DFT results

Compound & Space group & Method & Remark & Formation energy [eV per atom] & measured \\
\hline
rhombohedral Pb$_{2}$TeI$_{2}$ & No. 166 & r2SCAN+rVV10 & - & -0.6 & - \\
tetragonal Al$_{4}$Ta$_{2}$Zr & No. 139 & r2SCAN & - & -0.4 & - \\
KGaTe2 & I-42d & WC & doubtful: it includes the strain energy of another functional's geometry & -0.6 & - \\
Al2Si3C4O & Cmc21 & r2SCAN+rVV10 & - & -0.8 & - \\
orthorhombic indium(I) chloride (InCl) & No. 63 & r2SCAN+rVV10 & - & -1.0 & InCl (P213): formation enthalpy = -186 kJ/mol, or -0.964 eV/atom (298 K) \\
tetragonal PbMgSe$_{2}$ & No. 122 & PET-OMAD-S (machine-learned potential) & - & -0.7 & - \\
Y2Ni2Al & Immm & HSE06 & - & -0.6 & - \\
orthorhombic Ga$_{2}$AlZn$_{3}$Y$_{6}$ & No. 71 & SG4 & - & -0.5 & - \\
triclinic ReMo$_{5}$LuSe$_{2}$S$_{6}$ & No. 1 & r2SCAN & - & -1.0 & - \\
rhombohedral Zr$_{3}$Si$_{4}$C$_{7}$ & No. 160 & HSE06 & doubtful: it includes the strain energy of another functional's geometry & -0.1 & - \\
orthorhombic Ag$_{2}$Ca$_{2}$Si & No. 71 & r2SCAN & - & -0.3 & - \\
Er1 O9 Ru3 & R-3m & r2SCAN & - & -1.6 & - \\
trigonal NiGe$_{4}$ & No. 152 & BEEF-vdW & doubtful: it includes the strain energy of another functional's geometry & 0.1 & - \\
triclinic Cu$_{3}$W & No. 2 & r2SCAN & - & 0.1 & - \\
monoclinic Co$_{5}$Ba$_{5}$O$_{13}$F & No. 9 & r2SCAN+U & - & -2.1 & - \\
U2HfSe6 & C2/m & r2SCAN+rVV10 & - & -1.5 & - \\